Computed values

r²SCAN with HSE06 band edges gives Cu on Si's site in Si2ON2 in Cmc21 (in the growth that favours it most) a defect formation energy ΔH_D,q (q = +1, E_F = E_V) of 6.53 eV, a defect formation energy ΔH_D,q (q = 0, E_F = E_V) of 7.01 eV, a defect formation energy ΔH_D,q (q = -1, E_F = E_V) of 8.68 eV, a defect formation energy ΔH_D,q (q = -2, E_F = E_V) of 11.80 eV and a defect formation energy ΔH_D,q (q = -3, E_F = E_V) of 17.33 eV.
r²SCAN+D3(BJ) predicts that AsS₂ in C2 has a calculated bandgap of 1.92 eV.
PET-OMat-S (machine-learned potential) gives Rh3Ga2Al in P4/mmm (remark: without LO-TO splitting) a top zone-centre optical mode of 323 cm^-1.
r²SCAN predicts that LiRh₂As in Fm3̄m has a formation enthalpy of -0.57 eV per atom.
WC predicts that the (11-20) surface of Pb2CGe in R3m (6.1 Å film) has a vacuum work function of 3.20 eV.
r²SCAN gives WB₂ (tungsten diboride) in Pmmn a N(E) within ~0.2 eV of E_F of 0.147 states/eV per atom, a VRH shear modulus G of 251.3 GPa, a Hill-averaged Young's modulus of 598.2 GPa, a polycrystalline Poisson's ratio ν (Hill average) of 0.190, an isotropic aggregate V_P of 7.423 km/s and a v_t (polycrystal) of 4.593 km/s.
r²SCAN+rVV10 predicts that In2SnS4 in Pnma has a cell volume per atom of 22.0 Å3/atom.
r²SCAN gives CaHf3Zr2N6 in C2/m a 3d-projected local density of states at the Fermi level per eV per calcium atom of 0.086, a 5d-projected local density of states at the Fermi level per eV per hafnium atom of 0.21, a 4d-projected local density of states at the Fermi level per eV per zirconium atom of 0.54 and a 2p-projected local density of states at the Fermi level per eV per nitrogen atom of 0.065.
r²SCAN+rVV10 and r²SCAN predicts that CdZnSe₂ in Cm (remark: signs depend on the cell's orientation) has an e31 coefficient of 0.04 C/m2, an e32 coefficient of -0.13 C/m2, an e33 coefficient of 0.06 C/m2 and an e35 coefficient of -0.10 C/m2.
r²SCAN predicts that WMo₅ in C2/m has a ratio of absorption cross-section to particle volume for a small sphere suspended in water at wavelengths of 400 to 700 nm of 8.9 μm²/μm³ and a ratio of absorption cross-section to particle volume for a small sphere suspended in water at wavelengths of 700 to 1350 nm of 4.8 μm²/μm³.
r²SCAN+rVV10 predicts that cubic NbN (100) grown on rhombohedral MoS₂ (0001) (remark: this method failed a lab check: work of separation) has a work of separation of 0.89 J/m^2.
r²SCAN+rVV10 gives AgGa₅Te₈ in P4̄2m an in-plane (ab) electron effective mass of 0.23 m_0 and a c-axis electron effective mass of 0.28 m_0.
r²SCAN gives cubic spinel Zn2GeO4 in Fd-3m a lowest zone-centre optic mode frequency (negative when imaginary) of 104.0 cm^-1, a directionally averaged lattice thermal conductivity κ_L at 300 K of 11.44 W/(m·K) and an average lattice thermal conductivity of the isotopically pure crystal at 300 K of 11.71 W/(m·K).
r²SCAN gives LiSc₃Ru₂ in P4/mmm a 3d-projected local density of states at the Fermi level per eV per scandium atom of 0.47 and a 4d-projected local density of states at the Fermi level per eV per ruthenium atom of 0.21.
r²SCAN gives Tb3Au3Sb4 in I-43d a formation enthalpy of -0.96 eV per atom.
r²SCAN gives LiHgPO₄ in I4̄ an average electron effective mass of 0.65 m_0.